{"compound": "Mo (110) contact to single-layer α-In₂Se₃ (tetrahedral In down)", "method": "r2SCAN+rVV10", "remark": "the sheet didn't stay whole", "work of separation without relaxation [J/m2]": 5.14, "interfacial separation d_int [Å]": 1.94, "work function Φ of the contact [eV]": 4.68, "shift of the vacuum level caused by the 2D overlayer [eV]": 0.930}
{"compound": "monolayer MoTe2 on Cr(110)", "method": "r2SCAN+rVV10", "work of separation without relaxation [J/m2]": 1.65, "interfacial separation d_int [Å]": 2.46, "work function Φ of the contact [eV]": 4.92, "shift of the vacuum level caused by the 2D overlayer [eV]": -0.584}